First-principles data

| Crystal | Space group | Theory | Result |
|---|---|---|---|
| Nb$_{3}$RuZr$_{2}$ | P6$_{3}$/mmc | r²SCAN | plasma frequency ω$_{p}$ 3.20 eV; root-mean-square Fermi velocity 3.60 ×10⁵ m/s; product of resistivity and mean free path 18.6 ×10⁻¹⁶ Ω m²; ω$_{p}$,min 2.88 eV; highest plasma frequency ω$_{p}$ in any direction 3.35 eV; ρλ along the most favorable axis 17.2 ×10⁻¹⁶ Ω m² |
| Ca$_{2}$IrRh$_{3}$ | P6$_{3}$/mmc | r²SCAN | plasma frequency ω$_{p}$ 4.43 eV; root-mean-square Fermi velocity 4.65 ×10⁵ m/s; product of resistivity and mean free path 12.2 ×10⁻¹⁶ Ω m²; ω$_{p}$,min 3.86 eV; highest plasma frequency ω$_{p}$ in any direction 4.69 eV; ρλ along the most favorable axis 11.3 ×10⁻¹⁶ Ω m² |
| Ba$_{2}$GeNSn | P2$_{1}$/m | r2SCAN+rVV10 | plasma frequency ω$_{p}$ 2.28 eV; root-mean-square Fermi velocity 4.42 ×10⁵ m/s; product of resistivity and mean free path 42.9 ×10⁻¹⁶ Ω m²; ω$_{p}$,min 0.91 eV; highest plasma frequency ω$_{p}$ in any direction 3.55 eV; ρλ along the most favorable axis 17.8 ×10⁻¹⁶ Ω m² |
| CuIn$_{3}$Ni | Imma | r²SCAN | plasma frequency ω$_{p}$ 4.96 eV; root-mean-square Fermi velocity 7.67 ×10⁵ m/s; product of resistivity and mean free path 16.1 ×10⁻¹⁶ Ω m²; ω$_{p}$,min 3.84 eV; highest plasma frequency ω$_{p}$ in any direction 5.96 eV; ρλ along the most favorable axis 11.2 ×10⁻¹⁶ Ω m² |
| Al$_{11}$PtSr | C2/m | r²SCAN | plasma frequency ω$_{p}$ 6.00 eV; root-mean-square Fermi velocity 8.48 ×10⁵ m/s; product of resistivity and mean free path 12.5 ×10⁻¹⁶ Ω m²; ω$_{p}$,min 4.85 eV; highest plasma frequency ω$_{p}$ in any direction 7.18 eV; ρλ along the most favorable axis 9.05 ×10⁻¹⁶ Ω m² |
| In$_{2}$Pd$_{8}$Sn | Immm | r²SCAN | plasma frequency ω$_{p}$ 5.50 eV; root-mean-square Fermi velocity 7.94 ×10⁵ m/s; product of resistivity and mean free path 13.2 ×10⁻¹⁶ Ω m²; ω$_{p}$,min 5.14 eV; highest plasma frequency ω$_{p}$ in any direction 6.13 eV; ρλ along the most favorable axis 10.9 ×10⁻¹⁶ Ω m² |
| Ag$_{9}$Al$_{2}$Ga | P4/mmm | r²SCAN | plasma frequency ω$_{p}$ 7.73 eV; root-mean-square Fermi velocity 11.5 ×10⁵ m/s; product of resistivity and mean free path 9.82 ×10⁻¹⁶ Ω m²; ω$_{p}$,min 7.64 eV; highest plasma frequency ω$_{p}$ in any direction 7.78 eV; ρλ along the most favorable axis 9.77 ×10⁻¹⁶ Ω m² |
| RuV$_{3}$ | Immm | r²SCAN | plasma frequency ω$_{p}$ 5.61 eV; root-mean-square Fermi velocity 5.02 ×10⁵ m/s; product of resistivity and mean free path 8.78 ×10⁻¹⁶ Ω m²; ω$_{p}$,min 5.38 eV; highest plasma frequency ω$_{p}$ in any direction 5.77 eV; ρλ along the most favorable axis 8.35 ×10⁻¹⁶ Ω m² |
| CrScW | Imma | r²SCAN | plasma frequency ω$_{p}$ 3.00 eV; root-mean-square Fermi velocity 2.48 ×10⁵ m/s; product of resistivity and mean free path 14.8 ×10⁻¹⁶ Ω m²; ω$_{p}$,min 1.71 eV; highest plasma frequency ω$_{p}$ in any direction 4.14 eV; ρλ along the most favorable axis 8.65 ×10⁻¹⁶ Ω m² |
| Ga$_{9}$Ni$_{2}$Y$_{3}$ | Immm | r²SCAN | plasma frequency ω$_{p}$ 4.01 eV; root-mean-square Fermi velocity 6.04 ×10⁵ m/s; product of resistivity and mean free path 19.5 ×10⁻¹⁶ Ω m²; ω$_{p}$,min 2.73 eV; highest plasma frequency ω$_{p}$ in any direction 4.61 eV; ρλ along the most favorable axis 15.8 ×10⁻¹⁶ Ω m² |
| BiCu$_{2}$Se$_{3}$ | C2/m | r2SCAN+rVV10 | plasma frequency ω$_{p}$ 2.22 eV; root-mean-square Fermi velocity 2.51 ×10⁵ m/s; product of resistivity and mean free path 26.4 ×10⁻¹⁶ Ω m²; ω$_{p}$,min 1.53 eV; highest plasma frequency ω$_{p}$ in any direction 3.01 eV; ρλ along the most favorable axis 14.9 ×10⁻¹⁶ Ω m² |
| MnRu | Pm-3m | r²SCAN | plasma frequency ω$_{p}$ 6.30 eV; root-mean-square Fermi velocity 6.49 ×10⁵ m/s; product of resistivity and mean free path 8.36 ×10⁻¹⁶ Ω m²; current spin polarisation P 57 % |
| HfNbOZr$_{2}$ | P4/mmm | r²SCAN | plasma frequency ω$_{p}$ 4.61 eV; root-mean-square Fermi velocity 5.16 ×10⁵ m/s; product of resistivity and mean free path 12.5 ×10⁻¹⁶ Ω m²; ω$_{p}$,min 4.54 eV; highest plasma frequency ω$_{p}$ in any direction 4.75 eV; ρλ along the most favorable axis 12.1 ×10⁻¹⁶ Ω m² |
| Ba2SrLaS4 | P2/m | r2SCAN+rVV10 | plasma frequency ω$_{p}$ 3.15 eV; root-mean-square Fermi velocity 6.52 ×10⁵ m/s; product of resistivity and mean free path 32.5 ×10⁻¹⁶ Ω m²; ω$_{p}$,min 2.94 eV; highest plasma frequency ω$_{p}$ in any direction 3.26 eV; ρλ along the most favorable axis 30.3 ×10⁻¹⁶ Ω m² |
| CoFe$_{2}$Ge | P4/mmm | r²SCAN | plasma frequency ω$_{p}$ 6.28 eV; root-mean-square Fermi velocity 5.50 ×10⁵ m/s; product of resistivity and mean free path 8.23 ×10⁻¹⁶ Ω m²; ω$_{p}$,min 6.22 eV; highest plasma frequency ω$_{p}$ in any direction 6.32 eV; ρλ along the most favorable axis 8.11 ×10⁻¹⁶ Ω m² |
| IrRuTi$_{2}$ | Fm$\bar{3}$m | r²SCAN | plasma frequency ω$_{p}$ 4.42 eV; root-mean-square Fermi velocity 3.33 ×10⁵ m/s; product of resistivity and mean free path 9.56 ×10⁻¹⁶ Ω m²; current spin polarisation P 13 % |
| GaNi | P6/mmm | r²SCAN | plasma frequency ω$_{p}$ 5.61 eV; root-mean-square Fermi velocity 6.82 ×10⁵ m/s; product of resistivity and mean free path 11.7 ×10⁻¹⁶ Ω m²; ω$_{p}$,min 3.10 eV; highest plasma frequency ω$_{p}$ in any direction 8.67 eV; ρλ along the most favorable axis 5.25 ×10⁻¹⁶ Ω m² |
| Cu$_{3}$ScZr$_{2}$ | Cmmm | r²SCAN | plasma frequency ω$_{p}$ 3.61 eV; root-mean-square Fermi velocity 3.48 ×10⁵ m/s; product of resistivity and mean free path 14.6 ×10⁻¹⁶ Ω m²; ω$_{p}$,min 3.25 eV; highest plasma frequency ω$_{p}$ in any direction 3.82 eV; ρλ along the most favorable axis 12.9 ×10⁻¹⁶ Ω m² |
| Ag3Al | R3 | r²SCAN | plasma frequency ω$_{p}$ 3.53 eV; root-mean-square Fermi velocity 7.11 ×10⁵ m/s; product of resistivity and mean free path 29.1 ×10⁻¹⁶ Ω m²; ω$_{p}$,min 3.52 eV; highest plasma frequency ω$_{p}$ in any direction 3.53 eV; ρλ along the most favorable axis 29.1 ×10⁻¹⁶ Ω m² |
| IrSi$_{2}$Ti$_{8}$ | C2/m | r²SCAN | plasma frequency ω$_{p}$ 2.09 eV; root-mean-square Fermi velocity 1.61 ×10⁵ m/s; product of resistivity and mean free path 20.7 ×10⁻¹⁶ Ω m²; ω$_{p}$,min 1.88 eV; highest plasma frequency ω$_{p}$ in any direction 2.20 eV; ρλ along the most favorable axis 18.6 ×10⁻¹⁶ Ω m² |
| EuLaP$_{4}$Pd$_{4}$ | P4/mmm | r²SCAN | plasma frequency ω$_{p}$ 3.51 eV; root-mean-square Fermi velocity 4.30 ×10⁵ m/s; product of resistivity and mean free path 18.1 ×10⁻¹⁶ Ω m²; ω$_{p}$,min 3.47 eV; highest plasma frequency ω$_{p}$ in any direction 3.60 eV; ρλ along the most favorable axis 17.1 ×10⁻¹⁶ Ω m² |
| AlPd$_{2}$Sn$_{4}$ | R$\bar{3}$m | r²SCAN | plasma frequency ω$_{p}$ 5.38 eV; root-mean-square Fermi velocity 8.15 ×10⁵ m/s; product of resistivity and mean free path 14.6 ×10⁻¹⁶ Ω m²; ω$_{p}$,min 5.04 eV; highest plasma frequency ω$_{p}$ in any direction 5.54 eV; ρλ along the most favorable axis 13.9 ×10⁻¹⁶ Ω m² |
| NTa$_{3}$Zr$_{3}$ | Fd$\bar{3}$m | r²SCAN | plasma frequency ω$_{p}$ 2.14 eV; root-mean-square Fermi velocity 1.84 ×10⁵ m/s; product of resistivity and mean free path 21.8 ×10⁻¹⁶ Ω m² |
| GaNi$_{3}$Sc$_{4}$ | R$\bar{3}$m | r²SCAN | plasma frequency ω$_{p}$ 4.34 eV; root-mean-square Fermi velocity 4.79 ×10⁵ m/s; product of resistivity and mean free path 12.9 ×10⁻¹⁶ Ω m²; ω$_{p}$,min 4.00 eV; highest plasma frequency ω$_{p}$ in any direction 4.50 eV; ρλ along the most favorable axis 12.1 ×10⁻¹⁶ Ω m² |